Computed values

[r2SCAN+rVV10] 1L PtS₂ contacted by Co(101̄0) (remark: the sheet didn't stay whole): unrelaxed work of adhesion = 1.89 J m-2, interlayer spacing at the contact = 1.75 Å, work function Φ of the contact = 4.82 eV, change in vacuum level upon adsorption of the 2D material = 0.518 eV
[r2SCAN+rVV10] monolayer PtTe2 on Sn(100): unrelaxed work of adhesion = 0.554 J m-2, interlayer spacing at the contact = 3.044 Å, work function Φ of the contact = 4.192 eV, change in vacuum level upon adsorption of the 2D material = 0.333 eV
[r2SCAN+rVV10] 1L HfS₂ contacted by ZrTe₂: unrelaxed work of adhesion = 0.233 J m-2, interlayer spacing at the contact = 3.47 Å, work function Φ of the contact = 5.033 eV, change in vacuum level upon adsorption of the 2D material = 0.149 eV
[r2SCAN+rVV10] 1L Bi₂Te₃ contacted by 1T-TaS₂: unrelaxed work of adhesion = 0.276 J m-2, interlayer spacing at the contact = 3.32 Å, work function Φ of the contact = 5.21 eV
[r2SCAN+rVV10] 1L HfS₂ contacted by Al(111): unrelaxed work of adhesion = 0.508 J m-2, interlayer spacing at the contact = 2.832 Å, work function Φ of the contact = 4.111 eV, change in vacuum level upon adsorption of the 2D material = 0.981 eV
[r2SCAN+rVV10] monolayer antimonene on TaC(100): unrelaxed work of adhesion = 0.980 J m-2, interlayer spacing at the contact = 2.95 Å, work function Φ of the contact = 3.66 eV
[r2SCAN+rVV10] 1L WS₂ contacted by Al(100): unrelaxed work of adhesion = 0.379 J m-2, interlayer spacing at the contact = 3.213 Å, work function Φ of the contact = 4.378 eV, change in vacuum level upon adsorption of the 2D material = 0.112 eV
[r2SCAN+rVV10] 1L HfS₂ contacted by Td-MoTe₂: unrelaxed work of adhesion = 0.254 J m-2, interlayer spacing at the contact = 3.32 Å, work function Φ of the contact = 4.75 eV, change in vacuum level upon adsorption of the 2D material = 0.392 eV
[r2SCAN+rVV10] monolayer BiOCl on Ni(111): unrelaxed work of adhesion = 0.529 J m-2, interlayer spacing at the contact = 2.445 Å, work function Φ of the contact = 4.967 eV, change in vacuum level upon adsorption of the 2D material = -0.665 eV
[r2SCAN+rVV10] 1L SnSe contacted by Ag(100): unrelaxed work of adhesion = 0.891 J m-2, interlayer spacing at the contact = 2.64 Å, work function Φ of the contact = 4.28 eV, change in vacuum level upon adsorption of the 2D material = -0.266 eV
[r2SCAN+rVV10] 1L TiS₃ contacted by Cu(100) (remark: the sheet didn't stay whole): unrelaxed work of adhesion = 2.12 J m-2, interlayer spacing at the contact = 2.14 Å, work function Φ of the contact = 4.65 eV, change in vacuum level upon adsorption of the 2D material = 0.446 eV
[r2SCAN+rVV10] 1L GaS contacted by TaC(100): unrelaxed work of adhesion = 0.695 J m-2, interlayer spacing at the contact = 2.82 Å, work function Φ of the contact = 3.64 eV, change in vacuum level upon adsorption of the 2D material = 0.251 eV
[r2SCAN+rVV10] 1L WSi₂N₄ contacted by RuAl(110): unrelaxed work of adhesion = 0.415 J m-2, interlayer spacing at the contact = 3.33 Å, work function Φ of the contact = 4.88 eV, change in vacuum level upon adsorption of the 2D material = -0.776 eV
[r2SCAN+rVV10] 1L WSe₂ contacted by Mg(101̄0): unrelaxed work of adhesion = 0.439 J m-2, interlayer spacing at the contact = 2.74 Å, work function Φ of the contact = 3.73 eV
[r2SCAN+rVV10] 1L MoS₂ contacted by IrO₂(110): unrelaxed work of adhesion = 0.685 J m-2, interlayer spacing at the contact = 2.047 Å, work function Φ of the contact = 6.014 eV, change in vacuum level upon adsorption of the 2D material = -0.708 eV
[r2SCAN+rVV10] monolayer PdSe2 on Al(110) (remark: the sheet didn't stay whole): unrelaxed work of adhesion = 1.854 J m-2, interlayer spacing at the contact = 2.016 Å, work function Φ of the contact = 4.144 eV, change in vacuum level upon adsorption of the 2D material = 0.866 eV